First-principles data

Q: What does DFT (PBEsol) give for CdSe (Cmc21)?
A: The unit-cell volume is 226.0 Å³ and the number of atoms in the cell is 8.

Q: What does DFT (PBEsol) give for rhombohedral Al2PAs (R3m)?
A: The unit-cell volume (hexagonal axes) is 259.4 Å³, the number of formula units Z is 3 and the volume per atom is 21.61 Å³.

Q: What does r2SCAN+D3(BJ) give for tetragonal ordered CuIn0.5Ga0.5Te2 (I-4)?
A: The unit-cell volume is 479.3 Å³, the number of atoms in the cell is 16 and the volume per atom is 29.96 Å³.

Q: What does PET-OMAD-S+D3(BJ) (machine-learned potential) give for trigonal Mg3ICl5 (P31m)?
A: The unit-cell volume is 209.8 Å³ and the number of atoms in the cell is 9.

Q: What does optB86b-vdW give for hexagonal LaCu2In3 intermetallic (P6/mmm)?
A: The unit-cell volume (6 atoms) is 128.3 Å³.

Q: What does r2SCAN meta-GGA give for BaCN2 (R-3c)?
A: The unit-cell volume (hexagonal axes) is 1442 Å³ and the number of formula units Z is 18.

Q: What does DFT (PBEsol) give for γ-titanium aluminide?
A: The unit-cell volume is 31.53 Å³ and the number of atoms in the cell is 2.

Task: estimate the HSE06+D3 result for TiSnSe2S (Pnma).
Answer: unit-cell volume (20 atoms) 445.0 Å³

Task: estimate the CHGNet 0.3.0 (machine-learned potential) result for orthorhombic LiGePO5 (Pnma).
Answer: unit-cell volume 328.2 Å³, number of formula units Z 4 and volume per atom 10.25 Å³

Q: What does r2SCAN meta-GGA give for YSc2Pt6Pd3 (C2/m)?
A: The unit-cell volume (Z = 2) is 389.2 Å³.

Q: What does r2SCAN meta-GGA give for tetragonal TaPt6Sn intermetallic (P4/mmm)?
A: The unit-cell volume (Z = 1) is 128.3 Å³.

Task: estimate the r2SCAN meta-GGA result for NaTl3W2O8 (P-3m1).
Answer: unit-cell volume (Z = 1) 251.2 Å³

Q: What does r2SCAN meta-GGA give for cubic ZrPd3 intermetallic (Pm-3m)?
A: The unit-cell volume (4 atoms) is 63.92 Å³.

Task: estimate the r2SCAN meta-GGA result for monoclinic silver magnesium indium sulfide (AgMg2InS4) (Cm).
Answer: unit-cell volume 377.4 Å³ and number of atoms in the cell 16

Task: estimate the rVV10 result for HfTiO6 (Pm).
Answer: unit-cell volume 88.83 Å³ and number of formula units Z 1

Q: What does vdW-DF-cx give for monoclinic AsTe2 (C2/m)?
A: The unit-cell volume is 338.9 Å³ and the number of atoms in the cell is 12.